DFT results

We ran r2SCAN+rVV10 on TiSnSe3 (P21/m) and found that its αs (opaque sample) is 60 %, its visible light transmittance of a 10 nm film is 45 %, its hyperbolic bandwidth is 0.00 eV and its mean imaginary dielectric constant ε₂ due to interband transitions at wavelengths of 800 to 2500 nm is 16.
When silver containing dissolved phosphorus at 550 kelvin is calculated with DFT (r2SCAN), the free energy of grain boundary segregation is -0.432 eV, the strongest segregation energy is -0.754 eV and the misfit volume ΔV is -1.36 Å³.